DFT results

amorphous Ga12Te88 by r2SCAN with HSE06's shift (remark: a learned potential made the glass) → refractive index at 1550 nm 4.526
Ge$_{0.13}$Sb$_{0.17}$Te$_{0.59}$Se$_{0.11}$ glass by r2SCAN with HSE06's shift (remark: a learned potential made the glass) → refractive index at 1550 nm 4.566
Ge$_{0.34}$Te$_{0.39}$Se$_{0.27}$ glass by r2SCAN with HSE06's shift (remark: a learned potential made the glass) → refractive index at 1550 nm 3.662
Ge$_{0.28}$Te$_{0.33}$Se$_{0.39}$ glass by r2SCAN with HSE06's shift (remark: a learned potential made the glass) → refractive index at 1550 nm 3.176
Si$_{0.37}$S$_{0.63}$ glass by r2SCAN with HSE06's shift (remark: a learned potential made the glass) → refractive index at 1550 nm 1.877
Ge$_{0.36}$Sb$_{0.3}$Te$_{0.34}$ glass by r2SCAN with HSE06's shift (remark: a learned potential made the glass) → refractive index at 1550 nm 5.166
Si$_{0.29}$As$_{0.39}$Te$_{0.32}$ glass by r2SCAN with HSE06's shift (remark: a learned potential made the glass) → refractive index at 1550 nm 3.444
In$_{0.16}$Ge$_{0.14}$Sb$_{0.17}$Te$_{0.53}$ glass by r2SCAN with HSE06's shift (remark: a learned potential made the glass) → refractive index at 1550 nm 4.602
Ge$_{0.32}$As$_{0.14}$Se$_{0.54}$ glass by r2SCAN with HSE06's shift (remark: a learned potential made the glass) → refractive index at 1550 nm 2.874
Si$_{0.07}$Sb$_{0.18}$Te$_{0.7}$Se$_{0.05}$ glass by r2SCAN with HSE06's shift (remark: a learned potential made the glass) → refractive index at 1550 nm 4.588
Ge$_{0.42}$Se$_{0.23}$S$_{0.35}$ glass by r2SCAN with HSE06's shift (remark: a learned potential made the glass) → refractive index at 1550 nm 2.716
Ge$_{0.14}$Se$_{0.36}$S$_{0.5}$ glass by r2SCAN with HSE06's shift (remark: a learned potential made the glass) → refractive index at 1550 nm 2.263
Ge$_{0.48}$As$_{0.2}$Se$_{0.12}$S$_{0.2}$ glass by r2SCAN with HSE06's shift (remark: a learned potential made the glass) → refractive index at 1550 nm 3.861
As$_{0.45}$Te$_{0.29}$Se$_{0.26}$ glass by r2SCAN with HSE06's shift (remark: a learned potential made the glass) → refractive index at 1550 nm 3.642
Ge$_{0.1}$Si$_{0.28}$Te$_{0.62}$ glass by r2SCAN with HSE06's shift (remark: a learned potential made the glass) → refractive index at 1550 nm 3.286
Ga$_{0.25}$As$_{0.13}$Sb$_{0.07}$Se$_{0.55}$ glass by r2SCAN with HSE06's shift (remark: a learned potential made the glass) → refractive index at 1550 nm 2.888